Simulation summary

Calculations on Sc6Ge2SiSe3 in C2/m, No. 12 with r²SCAN yield a formation energy of -1.4 eV per atom.
Calculations on Ca2GaMoO6 in P21/c, No. 14 with r2SCAN+U yield an electrons per atom (filled shells, O 2p) of 5.1 and a band centre from the valence band top (filled shells, O 2p) of -3.62 eV.
With SCAN, we obtain for ordered WReTe0.5S0.5Se3 in Pm, No. 6 (remark: doubtful: it includes the strain energy of another functional's geometry) a formation energy of -0.3 eV per atom.
Calculations on C12H12Cl2N2O4S in P-1, No. 2 with r2SCAN+rVV10 yield an energy above hull of 223 meV/atom, a cohesive energy of 4.82 eV/atom and a density of 1.77 g/cm³.
Calculations on HgZnSe2 in Pna21 with r2SCAN+rVV10 shifted to the HSE06 gap yield a refractive index at long wavelengths of 2.78, an electronic permittivity of 7.74, a refractive index at 589 nm of 2.91, a birefringence at long wavelengths of 0.044, a birefringence at 589 nm of 0.081 and an onset of direct absorption at 1 per μm of 1.12 eV.
With r2SCAN+rVV10 with HSE06 band edges, we obtain for a vertical Sb2Te3/WSi2N4 heterostructure of monolayers (remark: this method failed a lab check: barrier for holes) a hole barrier from the lower sheet into the upper of -0.557 eV.
With r2SCAN+rVV10, we obtain for PS2 in C2 a calculated band gap of 2.0 eV.
With r²SCAN, we obtain for Lu2TiO5 in C2/c, No. 15 a shear modulus of 65.7 GPa, a Young's modulus of 174 GPa, a Poisson ratio of 0.32, a density of 7.91 g/cm³, a hydrostatic bulk modulus of 159 GPa and a universal anisotropy index of 0.67.
With HSE06, we obtain for Cs2Sn(IO3)6 in R-3, No. 148 a calculated least direct gap of 4.72 eV, a calculated band gap with spin-orbit coupling of 4.57 eV and a calculated least direct gap with spin-orbit coupling of 4.67 eV.
With r²SCAN, we obtain for RbGd2CuS4 in Cmcm, No. 63 a net magnetic moment of 0.0 μB per atom.
With r2SCAN with HSE06 band edges, we obtain for Cl on O's site in BaSb2O6 in P-31m (in the growth that favours it most) a formation energy with Fermi level at valence band top (charge +1) of -1.44 eV and a formation energy with Fermi level at valence band top (charge -1) of 6.96 eV.
Experimentally, Cs7NbIn3As5 (P-1) has a density of 4.642 g/cm³ (triclinic, single crystal, calculated from unit cell, X-ray). Calculations on Cs7NbIn3As5 in P-1, No. 2 with r2SCAN+rVV10 yield an energy above hull of 0.0 meV/atom, a cohesive energy of 2.86 eV/atom and a density of 4.67 g/cm³.
Calculations on the (110) surface of In2AlN3 in Cmc21 with r²SCAN yield a surface energy of 1.8 J/m².
Calculations on Fm-3m ScAs(100) on Pnnm InS(100) with r2SCAN+rVV10 yield a shortest distance across of 2.68 Å and an interface dipole of -0.89 eV.
With r²SCAN, we obtain for LiCdF3 in P6322, No. 182 an electrons per atom (filled shells, Cd 4d) of 10, a band centre from the valence band top (filled shells, Cd 4d) of -4.74 eV, an electrons per atom (filled shells, F 2p) of 5.8 and a band centre from the valence band top (filled shells, F 2p) of -1.72 eV.
Calculations on Ca2ZnSn in Amm2, No. 38 with r²SCAN yield a permittivity at 633 nm (ε1) of -2.8 and a permittivity at 633 nm (ε2) of 10.
With r2SCAN+rVV10, we obtain for Sr3Ge2As4 in C2/c, No. 15 a field gradient Vzz (Ge) of -5.67 ×10²¹ V/m², a field gradient's asymmetry (Ge) of 0.64, a quadrupole coupling size (Ge) of 26.9 MHz and a highest NQR line (Ge) of 4.32 MHz.
Calculations on Nb3Be2 in P4/mbm, No. 127 with r²SCAN yield a bulk modulus of 170 GPa.
Calculations on CsAlVF6 in Imma, No. 74 with r2SCAN+U yield an energy above hull of 0.0 meV/atom and a density of 4.04 g/cm³.
With r2SCAN+U, we obtain for Sr2GdCu2RuO8 in P4/mmm, No. 123 a quadrupole coupling size (Gd) of 191 MHz, a highest NQR line (Gd) of 95.6 MHz, a field gradient Vzz (Cu) of -10.7 ×10²¹ V/m², a field gradient's asymmetry (Cu) of 0.00, a quadrupole coupling size (Cu) of 57.0 MHz and a highest NQR line (Cu) of 28.5 MHz.
With r2SCAN+rVV10, we obtain for C20H23N3O6S2 in P1, No. 1 a hole mass (at 10° from a) of 0.89 m_e and a hole mass (at 5° from b) of 6.3 m_e.
With r2SCAN+rVV10, we obtain for YWB4 in Pbam, No. 55 an elongation of the equilibrium shape of 1.05, a flatness of the equilibrium shape of 1.04, a share of the equilibrium shape on its main form of face of 36 %, a mean surface energy of the equilibrium shape of 2.855 J/m², a formation energy of a 5 nm particle of -0.408 eV per atom and a sphericity of the equilibrium shape of 0.94.
With r²SCAN, we obtain for BeCd2SSe2 in Imm2, No. 44 a transverse speed of sound in a polycrystal of 2.081 km/s and an elastic Debye temperature of 243.4 K.
Calculations on the V_O defect in Ca2LaNbO6 in Pc, No. 7 (Wyckoff position 2a (0.39, 0.43, 0.19)) with r2SCAN with HSE06 band edges (remark: further charges may be stable) yield a unpaired electrons (charge +2) of 0.00, a unpaired electrons (charge +1) of 1 and a unpaired electrons (charge 0) of 0.00.